At the r2SCAN meta-GGA level, orthorhombic Ge2C3 [Imma] shows a volume of the conventional unit cell of 238.2 Å³ and a number of atoms in the cell of 20.

According to r2SCAN meta-GGA, trigonal Zn5MgS4Se2 [P3m1] has a volume of the conventional unit cell (12 atoms) of 253.2 Å³ and a volume per atom of 21.10 Å³.

At the GGA-PBEsol level, BAlNSb [Pmc21] shows a volume of the conventional unit cell (8 atoms) of 136.9 Å³ and a volume per atom of 17.11 Å³.

At the r2SCAN meta-GGA level, orthorhombic Ni5SrP3 [Cmcm] shows a volume of the conventional unit cell of 482.8 Å³ and a number of atoms in the cell of 36.

At the PET-OMat-S (machine-learned potential) level, inverse Heusler Fe2CoSi [F-43m] shows a volume of the conventional unit cell (Z = 4) of 176.7 Å³.

At the DFT-LDA level, orthorhombic LaSi2 [Fddd] shows a volume of the conventional unit cell (24 atoms) of 496.5 Å³.

At the r2SCANh level, orthorhombic GaNd3O6 [Cmc21] shows a volume of the conventional unit cell (40 atoms) of 594.8 Å³.

According to rev-vdW-DF2, theta-Al2O3 has a volume of the conventional unit cell (20 atoms) of 190.6 Å³.

At the MACE-MPA-0 (machine-learned potential) level, monoclinic VTiB2 [Pm] shows a volume of the conventional unit cell of 39.15 Å³ and a number of formula units Z of 1.

According to r2SCAN+D4, CsSmCdSe3 [Cmcm] has a volume of the conventional unit cell (24 atoms) of 776.4 Å³.

According to GGA-PBEsol, ScVPt2 [Amm2] has a volume of the conventional unit cell of 126.0 Å³, a number of atoms in the cell of 8 and a volume per atom of 15.75 Å³.

According to MACE-MPA-0 (machine-learned potential), D022 Al3V has a volume of the conventional unit cell (Z = 2) of 113.8 Å³.

According to MACE-MPA-0 (machine-learned potential), cubic CdKI3 [Pm-3m] has a volume of the conventional unit cell (Z = 1) of 215.1 Å³.

At the PET-OMat-S (machine-learned potential) level, Ti2PtNiSi2 [R3m] shows a volume of the conventional unit cell (hexagonal axes, 18 atoms) of 284.6 Å³.

At the GGA-PBE level, trigonal Sn2Bi2Au3Pt [P3m1] shows a volume of the conventional unit cell of 196.5 Å³, a number of atoms in the cell of 8 and a volume per atom of 24.56 Å³.

According to rev-vdW-DF2, orthorhombic ZrGeTe4 [Cmc21] has a volume of the conventional unit cell of 710.4 Å³, a number of formula units Z of 4 and a volume per atom of 29.60 Å³.

At the SevenNet-l3i5 (machine-learned potential) level, Mg4Cd3O7 [R-3m] shows a volume of the conventional unit cell (hexagonal axes, 42 atoms) of 474.8 Å³.

According to GGA-PBEsol, cubic Mg2Pd [Fm-3m] has a volume of the conventional unit cell of 245.9 Å³ and a number of formula units Z of 4.

At the r2SCAN meta-GGA level, rhombohedral Zn4CuPS3 [R3m] shows a volume of the conventional unit cell (hexagonal axes, Z = 3) of 503.0 Å³ and a volume per atom of 18.63 Å³.

According to r2SCAN meta-GGA, orthorhombic CdAg2SiTe4 [Pmn21] has a volume of the conventional unit cell (16 atoms) of 504.6 Å³.

According to MACE-MPA-0 (machine-learned potential), Ti5In4Ga [P4/mmm] has a volume of the conventional unit cell of 184.3 Å³ and a number of formula units Z of 1.

At the SevenNet-0 (machine-learned potential) level, tetragonal ZrHfBa4Si4O16 [P4] shows a volume of the conventional unit cell of 412.9 Å³ and a number of formula units Z of 1.

At the r2SCAN meta-GGA level, orthorhombic IrGaS [Pmn21] shows a volume of the conventional unit cell (Z = 2) of 97.80 Å³ and a volume per atom of 16.30 Å³.

According to r2SCAN meta-GGA, tetragonal Au4ScCa3 [P4/mmm] has a volume of the conventional unit cell (8 atoms) of 178.6 Å³.

According to PBEsol+D3(BJ), orthorhombic NaAs [P212121] has a volume of the conventional unit cell (Z = 8) of 355.6 Å³ and a volume per atom of 22.23 Å³.

At the PET-OMat-S (machine-learned potential) level, RuBi2 [C2/m] shows a volume of the conventional unit cell of 307.0 Å³, a number of formula units Z of 4 and a volume per atom of 25.58 Å³.

According to PET-OMAD-S (machine-learned potential), hexagonal diamond Si [P63/mmc] has a volume of the conventional unit cell (4 atoms) of 80.12 Å³.

At the MACE-MPA-0 (machine-learned potential) level, Y2GaAlO6 [R3] shows a volume of the conventional unit cell (hexagonal axes) of 358.5 Å³ and a number of formula units Z of 3.

According to GGA-PBEsol, rhombohedral PtZnF6 [R-3] has a volume of the conventional unit cell (hexagonal axes, 24 atoms) of 299.4 Å³.

At the GGA-PBEsol level, orthorhombic InBiBa2S5 [Cmc21] shows a volume of the conventional unit cell of 953.3 Å³ and a number of atoms in the cell of 36.

According to r2SCAN meta-GGA, orthorhombic CoMnGe has a volume of the conventional unit cell of 155.6 Å³ and a number of formula units Z of 4.

According to HSE06 hybrid DFT, tetragonal Hg4BeS5 [I-4] has a volume of the conventional unit cell (20 atoms) of 459.5 Å³.